Calculated properties

At the vdW-DF2 level, Sr2SI2 in No. 164 shows a lowest ω_opt(Γ) (< 0 if imaginary) of 42.81 cm⁻¹.

At the DFT (PBEsol) level, MgTiNi4 in No. 216 shows a lowest ω_opt(Γ) (< 0 if imaginary) of 92.57 cm⁻¹, an electron-phonon coupling parameter of 0.155 and an electronic mean free path ℓ at 300 K of 6.269 nm.